With r²SCAN+rVV10, we obtain for tetragonal CdZnTe₂(100) [zincblende (110)] covered by orthorhombic ScAlN₂(100) [wurtzite (11-20)] a work of separation of 0.73 J/m², a shortest distance across of 2.18 Å and an interface dipole of -2.02 eV.